formula & symmetry & functional & powder-averaged static SHG coefficient [pm/V] & largest static nonlinear optical coefficient d for parallel polarisations [pm/V] \\
\hline
F6 Ge2 Mg1 & Pmn2_1 & r2SCAN, static, by perturbation theory & 0.48 & 1.06 \\